DFT results

| Crystal | Space group | System | Method | Remark | Result | observed |
|---|---|---|---|---|---|---|
| non-crystalline Al0.64Zn0.29Ca0.07Ox | - | - | r2SCAN+rVV10 | a learned potential made the glass | density 3.712 g/cm³; Young's modulus 120.671 GPa; mean coordination of the cations 4.511; mean bond length 1.907 Å; formation energy -2.819 eV/atom | - |
| alpha-quartz silica | P3221 | defect pair of Zr on the Si site and an interstitial H atom | hybrid DFT (HSE06) | shallow levels aren't counted | highest stable charge 1 e; lowest stable charge -1 e | - |
| rhombohedral Au6 Mn1 Zn8 | R-3 | - | DFT (r2SCAN) | - | formation energy -0.20 eV/atom | - |
| rhombohedral La1 Na3 S3 | R-3 | - | LDA (VWN) | - | calculated band gap 2.90 eV | - |
| InAlSb2 | R3m | - | HSE06+SOC | - | undoped conductivity over relaxation time (a, 600 K) 0.00041 ×10¹⁸ per Ω m s; undoped conductivity over relaxation time (a, 900 K) 0.018 ×10¹⁸ per Ω m s; undoped conductivity over relaxation time (c, 600 K) 0.00024 ×10¹⁸ per Ω m s; undoped conductivity over relaxation time (c, 900 K) 0.012 ×10¹⁸ per Ω m s | - |
| Sb2Se3 | P21/m | - | r2SCAN+SOC | The undoped crystal's own electrons and holes change the coefficient by 10 μV/K or more up to 10¹⁸ per cm³ at 600 K and up to 10¹⁹ at 900 K, and the second set's often at heavier doping and lower temperature too. Those values hang on the gap, and on giving electrons and holes the same relaxation time. r2SCAN usually makes a gap too narrow. HSE06 gives these bands a gap of 0.42 eV | undoped Seebeck coefficient (third, 300 K) -341 μV/K; undoped Seebeck coefficient (third, 600 K) -226 μV/K; undoped Seebeck coefficient (third, 900 K) -200 μV/K | - |
| tetragonal F4 O2 Rb1 Re1 | P-421m | - | r2SCAN+rVV10 | - | mean Bader charge (Rb) 0.94 e; mean Bader charge (Re) 3.24 e; mean Bader charge (O) -0.72 e; mean Bader charge (F) -0.68 e | - |
| triclinic Ag2 Cr3 S8 Ta1 | P1 | - | DFT (r2SCAN) | - | electron density of states mass 6.6 m_e; effective density of conduction states at 300 K 4.2e+20 per cm³; distance to the next conduction band of its spin 0.07 eV; hole mass 2.2 m_e; hole density of states mass 2.7 m_e; effective density of valence states at 300 K 1.1e+20 per cm³ | - |
| cubic Al1 In3 Sb4 | P-43m | Mg on the Al site, at the chemical potential limit most favorable to the defect | r2SCAN+rVV10 with HSE06 band edges | - | formation energy with Fermi level at valence band top (charge 0) 0.60 eV; formation energy with Fermi level at valence band top (charge -1) 0.63 eV | - |
| stannite Cu2ZnGeS4 | I-42m | - | hybrid DFT (HSE06) | - | calculated least direct gap 1.64 eV | band gap 2.25 eV (stannite, 300 K, direct) |
| orthorhombic Cu1 La1 Sr1 Te3 | Cmcm | - | r2SCAN+rVV10 | - | calculated least direct gap with spin-orbit coupling 1.17 eV | - |
| Ag2V4O11 | P-1 | Zr substituting for V (site 2 of 2), 1 in 8 | DD-r2SCANH | - | net spin moment of the cell 1 μB; largest spin moment on one atom 0.514 μB | - |
| rhombohedral Al1 Fe1 La2 O6 | R-3 | neutral Al antisite on the Fe site, supercell of 40 atoms | PBEsol+DMFT | not the ground state | largest lasting moment of a d shell in the paramagnet 4.685 μB; largest instantaneous moment of a d shell 4.713 μB | - |
| P21 Te2O5(10-1) on P-3m1 Tm2O2S(0001) | - | - | r2SCAN+rVV10 with HSE06 band edges | 4f levels left out | valence offset (film less substrate) -1.75 eV; conduction offset (film less substrate) -2.54 eV | - |
| rhombohedral Hf1 Li3 S8 Y3 | R-3m | - | DFT (r2SCAN) | - | energy above hull 0.0 meV/atom; cohesive energy 5.20 eV/atom; density 3.75 g/cm³; formation energy with spin-orbit coupling -2.064 eV/atom | - |
| tetragonal Mo1 Ni8 V1 | P4/m | uniaxially strained by -0.8% along [100] | PET-OMat-S (machine-learned potential) | - | volume 11.3 Å³/atom | - |
| pyrochlore Tm2Mn2O7 | - | - | DFT (r2SCAN) | - | mean linear thermal expansion at 300 K in the full quasi-harmonic approximation by r2SCAN 8.1 10⁻⁶/K; share of the positive part of the expansion at 300 K that modes with a negative Grüneisen parameter cancel, by r2SCAN 0.00 % | - |
| tetragonal Ag1 As3 Mg4 O12 | I-42d | - | DFT (r2SCAN) | - | bulk over shear modulus 2.04; longitudinal sound speed 6.75 km/s; transverse sound speed 3.67 km/s; mean sound speed 4.10 km/s; Debye temperature 544 K; minimum lattice thermal conductivity 1.6 W/(m K) | - |
| cubic Ba2 Nb1 O6 Zr1 | Fm-3m | at a pressure of 2 GPa | DFT (r2SCAN) | - | density of states within about 0.2 eV of the Fermi level 0.217 states/eV per atom | - |
| orthorhombic Fe4 Ni3 Si1 | Immm | - | DFT (r2SCAN) | - | absorption of a small sphere in water (400 to 700 nm) 15 μm²/μm³; absorption of a small sphere in water (700 to 1350 nm) 4.9 μm²/μm³ | - |
| monoclinic F7 Sn1 Y1 | P21/c | vacancy on the F sublattice, at (0.48, 0.23, 0.36) on a 4e lattice site | hybrid DFT (HSE06) | - | transition level above valence band (+1/0) 5.13 eV; transition level below conduction band (+1/0) 2.54 eV; transition level above valence band (0/-1) 5.30 eV; transition level below conduction band (0/-1) 2.37 eV | - |
| HgAs | R-3m | - | r2SCAN+SOC | - | valence spin splitting 0.00 meV; valence spin splitting coefficient α 0.00 eV Å; conduction spin splitting 0.00 meV; conduction spin splitting coefficient α 0.00 eV Å | - |
| tetragonal Hf1 In1 Zn2 | P4/mmm | - | DFT (r2SCAN) | - | formation energy -0.25 eV/atom | - |
| rhombohedral Br6 Cs1 Ho1 In2 | R3 | - | r2SCAN+rVV10 | - | nearest neighbours (Ho–Br) 2.76 Å; nearest neighbours (In–Br) 3.14 Å; nearest neighbours (Cs–Br) 3.44 Å | - |